First-principles data

When holes in monoclinic CuC₄ONH₇Cl (space group C2/m) is calculated with r2SCAN + spin-orbit coupling (remark: The holes are so heavy that they may hop rather than move in bands, which the calculation assumes), the maximum power factor per unit relaxation time (PF/τ) at 300 K is 9.2 ×10¹⁰ W/(m K² s), the maximum power factor per unit relaxation time (PF/τ) at 600 K is 7.7 ×10¹⁰ W/(m K² s) and the maximum power factor per unit relaxation time (PF/τ) at 900 K is 6.6 ×10¹⁰ W/(m K² s). When tetragonal Cr₂FePt₉ (space group P4/mmm) is calculated with r2SCAN meta-GGA, the saturation magnetization is 0.74 T and the spin polarisation P(EF) is 42 %.